Computed values

Q: What does r²SCAN+rVV10 give for Cr₂PtTe₆ (P3̄1m, no. 162)?
A: The B_0 is 39 GPa.